Computed values

According to r2SCAN+SOC, monoclinic AsB₂In₂P₃ [Pm] has a cell volume (Z = 1) of 147.1 Å³.